{"compound": "hexagonal Al2CoZr3Hf3", "space_group": "P-62m", "method": "r²SCAN", "N_5d(EF) of Hf in states/(eV·Hf atom)": 1.01, "N_4d(EF) of Zr in states/(eV·Zr atom)": 1.41, "N_3d(EF) of Co in states/(eV·Co atom)": 0.69, "N_3p(EF) of Al in states/(eV·Al atom)": 0.41}
{"compound": "Pm-3m VIr3(100)/Fm-3m Cu(100) junction", "method": "r2SCAN+rVV10", "work of separation per unit area [J m⁻²]": 4.19, "shortest film–substrate distance [angstrom]": 2.39, "work function of VIr3 minus that of Cu [eV]": 0.727}
{"compound": "hexagonal TlY2CsSe4", "space_group": "P-6m2", "method": "r²SCAN", "lowest zone-center optical phonon frequency (negative if imaginary) [cm⁻¹]": 35.52, "orientationally averaged electronic relative permittivity εr,∞": 5.929, "directionally averaged long-wavelength refractive index": 2.435, "birefringence Δn (ne − no)": -0.075}
{"compound": "cubic RuFeZrSc", "space_group": "F-43m", "method": "r²SCAN", "plasma energy ħω_p [eV]": 5.29, "r.m.s. Fermi speed [×10⁵ m/s]": 6.19, "bulk resistivity × electron mean free path [×10⁻¹⁶ Ω m²]": 11.0, "current spin polarization [%]": 1}
{"compound": "hexagonal Sn4Ir7B3", "space_group": "P63/m", "method": "r²SCAN", "second-order elastic constant C11 [GPa]": 345, "second-order elastic constant C12 [GPa]": 148, "second-order elastic constant C13 [GPa]": 122, "second-order elastic constant C33 [GPa]": 471, "second-order elastic constant C44 [GPa]": 52.9}
{"compound": "tetragonal GaZrSc2", "space_group": "P4/mmm", "method": "r²SCAN", "plasma energy ħω_p [eV]": 3.78, "r.m.s. Fermi speed [×10⁵ m/s]": 3.78, "bulk resistivity × electron mean free path [×10⁻¹⁶ Ω m²]": 13.7, "minimum unscreened plasma frequency [eV]": 2.67, "largest principal value of ωp [eV]": 4.22, "ρλ product along the best axis [×10⁻¹⁶ Ω m²]": 11.2}
{"compound": "InCu5Sn2", "space_group": "Pmm2", "method": "TPSS", "density of states within about 0.2 eV of the Fermi energy [states/eV per atom]": 0.297}
{"compound": "NbMoIr2", "space_group": "P4/mmm", "method": "r²SCAN", "niobium 4d occupation number per atom": 4.2, "Nb 4d-band center vs. EF (occupied states) [eV]": -2.85, "molybdenum 4d occupation number per atom": 5.2, "Mo 4d-band center vs. EF (occupied states) [eV]": -2.65, "iridium 5d occupation number per atom": 7.8, "Ir 5d-band center vs. EF (occupied states) [eV]": -3.27}
{"compound": "RbGdZnS3", "space_group": "Cmcm", "method": "r2SCAN+rVV10", "electron effective mass m* [m0]": 1.80}
{"compound": "zinc-blende GaAs", "space_group": "F-43m", "system": "Cd_Ga", "experimental value": "GaAs (zincblende, F-43m): defect level above the valence band = 0.0347 eV (for Cd, acceptor)", "method": "r2SCAN with HSE06 band edges", "E(-/0) - E_VBM [eV]": 0.03, "E_CBM - E(-/0) [eV]": 1.32}
{"compound": "orthorhombic LiSi2N3", "space_group": "Cmc21", "system": "C_N, site 8b at 0.2 0.36 0.13", "method": "r2SCAN with HSE06 band edges", "ZPL position for electron capture by a center of charge 0 [eV]": 4.40, "lattice relaxation energy for electron capture by the 0 charge state [eV]": 0.81, "mean phonon energy of the q → q − 1 electron-capture transition with q = 0 [meV]": 90, "Huang–Rhys factor (lower bound) for electron capture in the 0 charge state": 9.0, "classical barrier for nonradiative electron capture in the 0 charge state [eV]": 4.01, "free-to-bound emission peak (radiative electron capture, initial q = 0) [eV]": 3.60}
{"compound": "Y2W2O7", "space_group": "C2/m", "method": "r2SCAN+U", "B/G": 2.03, "longitudinal speed of sound [km/s]": 6.35, "speed of sound (transverse waves) [km/s]": 3.46, "Debye sound velocity vD [km/s]": 3.86, "θD [K]": 496, "κ_min [W m⁻¹ K⁻¹]": 1.4}
{"compound": "tetragonal ZnCu2Sr2O2S2", "space_group": "I4/mmm", "method": "r²SCAN", "static dielectric constant ε0": 18.7}
{"compound": "monoclinic Ag2Mg5", "space_group": "C2/c", "method": "r²SCAN", "real relative permittivity (n² − k²) at 633 nm": -28, "absorptive part ε2 of the complex permittivity for 633 nm light": 19}
{"compound": "monoclinic In2CuAgTe2Se2", "space_group": "C2", "system": "electron transport", "method": "r2SCAN + SOC", "remark": "The undoped crystal's own electrons and holes change the coefficient by 10 μV/K or more up to 10¹⁸ per cm³ at 600 K and up to 10¹⁹ at 900 K, and the second set's often at heavier doping and lower temperature too. Those values hang on the gap, and on giving electrons and holes the same relaxation time. r2SCAN usually makes a gap too narrow. HSE06 gives these bands a gap of 0.65 eV", "S (300 K, doping 1e+18 cm⁻³) [μV/K]": -122, "S (300 K, doping 1e+19 cm⁻³) [μV/K]": -48}
{"compound": "fischesserite (AuAg3Se2)", "system": "Au_i", "method": "HSE06", "E(0/+) - E_VBM [eV]": 0.89, "E_CBM - E(0/+) [eV]": 0.00}
{"compound": "Ti4NiInN2", "space_group": "P-6m2", "method": "r²SCAN", "unscreened free-electron (Drude) plasma energy [eV]": 2.51, "smallest eigenvalue of the unscreened plasma frequency tensor [eV]": 1.41, "ħω of the lowest plasmon [eV]": 14.56, "solar absorptance αs (opaque) [%]": 44, "visible transmittance T_vis at a film thickness of 10 nm [%]": 19, "spectral extent of optical hyperbolicity [eV]": 0.00}
{"compound": "orthorhombic VAlTlF6", "space_group": "Imma", "method": "r2SCAN+U", "formation energy from the elements [eV/atom]": -3.19}
{"compound": "amorphous Si88Mg12 oxynitride with 6% N", "method": "r2SCAN+rVV10", "remark": "a learned potential made the glass", "density [g cm⁻³]": 2.460, "E [GPa]": 81.001, "⟨CN_cation⟩": 4.047, "mean bond length [angstrom]": 1.682, "formation energy per atom (E_form) [eV/atom]": -2.807}
{"compound": "monoclinic CuPtRh6", "space_group": "C2/m", "method": "r²SCAN", "copper electric field gradient (Vzz) [×10²¹ V/m²]": 0.67, "quadrupole asymmetry parameter for copper": 0.65, "absolute value of eQV_zz/h at the copper nucleus [MHz]": 3.55, "highest NQR transition frequency for Cu [MHz]": 1.90}
{"compound": "orthorhombic AuAgMg", "space_group": "Imm2", "method": "r²SCAN", "real relative permittivity (n² − k²) at 633 nm": -20, "absorptive part ε2 of the complex permittivity for 633 nm light": 4.9}
{"compound": "triclinic HfCsCl14", "space_group": "P1", "method": "r2SCAN+rVV10", "energy above the convex hull [meV atom⁻¹]": 77, "cohesive energy [eV/atom]": 2.67, "density [g cm⁻³]": 2.77, "formation energy per atom including spin-orbit coupling [eV/atom]": -1.057}
{"compound": "La2Pt3Zn", "space_group": "Fmmm", "method": "r²SCAN", "density of states at the Fermi level [per eV per atom]": 0.58}
{"compound": "C9H16B9NO", "space_group": "P-1", "method": "r2SCAN+rVV10", "effective hole mass at 20 degrees from the direction perpendicular to the a–c plane [m0]": 14}
{"compound": "Rb2NiS2", "space_group": "Immm", "method": "r2SCAN+rVV10", "electron effective mass along the a axis [m0]": 0.62, "b-axis electron effective mass [m0]": 1.2, "me* along c [m0]": 15}
{"compound": "tetragonal Rh4Ru(101)", "space_group": "I4/m", "method": "r²SCAN", "specific surface energy [J m⁻²]": 2.88}
{"compound": "Hf-for-Si substitution at the graded interface of SiO2 with (001)-oriented Si", "system": "1.69×10¹⁴ per cm²", "method": "r²SCAN", "remark": "a nearly equal site gives another shift; energies inside the oxide are probably several eV too high; an idealized interface; this method failed its lab check", "energy change on moving the impurity from the main interface site to a substitutional site in the silicon interior [eV]": 3.68, "E(Si site, 6th atomic layer of Si) − E(main interface site) [eV]": 3.66, "E_rel (substitutional, Si atomic layer 3, main interface site = 0) [eV]": 3.33, "relative energy E_rel on a lattice site in the 1st atomic plane of Si (main interface site taken as zero) [eV]": 0.25, "relative defect energy of X_Si in the interface, referred to the main interface site [eV]": 0.00, "energy at the Si site in bulk SiO2 relative to the main interface site [eV]": 0.31}
{"compound": "tetragonal CrFr4S4", "space_group": "P42/nmc", "method": "r2SCAN+rVV10", "net magnetization [μB per atom]": 0.00}
{"compound": "hexagonal ZrO2(21-30)", "space_group": "P63/mmc", "experimental value": "ZrO2 (amorphous): mean surface energy = 0.7 J/m² (surface enthalpy, derived from experimental data)", "method": "r²SCAN", "remark": "perhaps lowered by a distortion", "specific surface energy [J m⁻²]": 0.67}
{"compound": "monoclinic IrZnCa2O6", "space_group": "C2/m", "method": "r²SCAN", "remark": "without LO-TO splitting", "highest Γ-point phonon frequency [cm⁻¹]": 753}
{"compound": "NaTlMnH6", "space_group": "F-43m", "method": "HSE06", "remark": "not the ground state", "net magnetization [μB per atom]": 0.33}
{"compound": "trigonal NpInNaCl6", "space_group": "P-31c", "method": "r2SCAN+U", "energy above the convex hull [meV atom⁻¹]": 120, "density [g cm⁻³]": 3.37}